With r²SCAN, we obtain for GdHTe (P-6m2) a VBM-referenced center of mass of the occupied Te 5s partial DOS of -10.57 eV, a 5p orbital population per Te atom (occupied states) of 4.4 and a VBM-referenced center of mass of the occupied Te 5p partial DOS of -2.05 eV.

With r²SCAN+rVV10, we obtain for SnSbAsSe (R3m) a VBM-referenced center of mass of the occupied Sb 5p partial DOS of -2.84 eV, a 4s orbital population per As atom (occupied states) of 1.8, a VBM-referenced center of mass of the occupied As 4s partial DOS of -10.24 eV, a 4p orbital population per As atom (occupied states) of 3.4, a VBM-referenced center of mass of the occupied As 4p partial DOS of -2.69 eV and a 4p orbital population per Se atom (occupied states) of 4.4.

Calculations on ZnGa2Cl6 (C2/c) with r²SCAN+rVV10 yield a VBM-referenced center of mass of the occupied Cl 3p partial DOS of -2.10 eV.

Calculations on BaYAgSe3 (Cmcm) with r²SCAN+rVV10 yield a VBM-referenced center of mass of the occupied Se 4p partial DOS of -2.25 eV.